{"compound": "Al4 P3 Sb1", "space_group": "P3m1, trigonal", "method": "WC", "conventional cell volume [Å³]": 182.2, "number of atoms in the cell": 8}
{"compound": "Bi1 K2 La1 Se4", "space_group": "P2/m, monoclinic", "method": "HSE06", "unit cell volume (Z = 1) [Å³]": 252.1, "volume per atom [Å³]": 31.52}
{"compound": "Si1 Ta4", "space_group": "P4/mbm, tetragonal", "method": "r²SCAN", "cell volume (Z = 16) [Å³]": 1358, "volume per atom [Å³]": 16.98}
{"compound": "B2 C6 Os3 W7", "space_group": "P-6m2, hexagonal", "method": "r²SCAN", "volume of the unit cell [Å³]": 196.4, "number of formula units Z": 1, "volume per atom [Å³]": 10.91}
{"compound": "Ge2 Hf2 Ta1", "space_group": "P4/mbm, tetragonal", "method": "r²SCAN", "volume of the conventional unit cell [Å³]": 178.6, "number of atoms in the cell": 10}
{"compound": "Ba1 Mg2 O3", "space_group": "Immm, orthorhombic", "method": "GGA-PBEsol", "unit cell volume [Å³]": 157.0, "number of formula units Z": 2}
{"compound": "C3 Ti2 V1", "space_group": "I4/mmm, tetragonal", "method": "GGA-PBEsol", "unit cell volume [Å³]": 113.8, "number of atoms in the cell": 12, "volume per atom [Å³]": 9.487}
{"compound": "Bi1 Li1 S2", "space_group": "R-3m, rhombohedral", "method": "HSE06", "conventional cell volume (hexagonal axes) [Å³]": 255.5, "number of formula units Z": 3}
{"compound": "B4 C2 S1 Se1", "space_group": "I-4, tetragonal", "method": "r²SCAN", "unit cell volume [Å³]": 149.4, "number of formula units Z": 2, "volume per atom [Å³]": 9.338}
{"compound": "Fe2 Ni4 Pd1 Pt1", "space_group": "P4/mmm, tetragonal", "method": "LDA", "cell volume (Z = 1) [Å³]": 91.91}
{"compound": "Al1 As3 Ga1 In1", "space_group": "P3m1, trigonal", "method": "GGA-PBE", "unit-cell volume (6 atoms) [Å³]": 153.6}
{"compound": "Nb2 Re1 S8 Zr1", "space_group": "P3m1, trigonal", "method": "vdW-DF3-opt2", "cell volume V (12 atoms) [Å³]": 234.0}
{"compound": "gallium nitride (GaN)", "method": "vdW-DF-cx", "unit cell volume [Å³]": 45.96, "number of atoms in the cell": 4, "volume per atom [Å³]": 11.49}
{"compound": "As2 Cr1 Ir1 K1", "space_group": "I-4m2, tetragonal", "method": "r²SCAN", "unit-cell volume (10 atoms) [Å³]": 217.7}
{"compound": "Br1 Gd3 O4", "space_group": "P4/mmm, tetragonal", "method": "r²SCAN", "unit-cell volume [Å³]": 142.0, "number of formula units Z": 1}
{"compound": "α2-trititanium aluminide", "method": "GGA-PBEsol", "cell volume [Å³]": 129.0, "number of atoms in the cell": 8}